Calculated properties

Calculations on monoclinic Be2Cd2SeTe3 [C2, no. 5] with DFT-PBEsol yield a unit-cell volume of 413.2 Å³, a number of formula units Z of 2 and a volume per atom of 25.82 Å³. With MACE-MPA-0 (machine-learned potential), we obtain for Sr2Cu3O5 [Cmmm] a unit-cell volume of 271.8 Å³, a number of atoms in the cell of 20 and a volume per atom of 13.59 Å³.